formula, space group, system, theory, remark, result
AuCs2Br, "Fm-3m, #225", -, DFT-r2SCAN, -, lowest ω_opt(Γ) (< 0 if imaginary) 47.80 cm⁻¹
Rb4SSe, "P4/mmm, #123", (001) in-plane biaxial strain of -1%, DFT-r2SCAN, -, lowest ω_opt(Γ) (< 0 if imaginary) 50.62 cm⁻¹; average high-frequency dielectric constant 3.052; long-wavelength refractive index n∞ averaged over polarisation directions 1.747; birefringence (ne − no) 0.002
Ba2SeH2, I4/mmm, +0.5% biaxial strain in the (100) plane, DFT-PBEsol, -, lowest ω_opt(Γ) (< 0 if imaginary) 72.12 cm⁻¹
AuPdV2S4, "P-3m1, #164", -, DFT-PBEsol, -, lowest ω_opt(Γ) (< 0 if imaginary) 49.05 cm⁻¹
RbCsI2, "P4/mmm, #123", -, DFT-PBEsol, -, lowest ω_opt(Γ) (< 0 if imaginary) 41.10 cm⁻¹; average high-frequency dielectric constant 3.435; long-wavelength refractive index n∞ averaged over polarisation directions 1.853; birefringence (ne − no) 0.002
TlRbLi2Te2, P4mm, -, MACE-MPA-0 (machine-learned potential), -, lowest ω_opt(Γ) (< 0 if imaginary) 33.57 cm⁻¹
SrBaFr2F6, "Fm-3m, #225", (111) in-plane biaxial strain of -2%, DFT-PBEsol, doubtful: the cell may not be fully relaxed, lowest ω_opt(Γ) (< 0 if imaginary) -75.57 cm⁻¹
Tl2Ba3O5Se, "P4/mmm, #123", -, DFT-r2SCAN, -, lowest ω_opt(Γ) (< 0 if imaginary) -73.14 cm⁻¹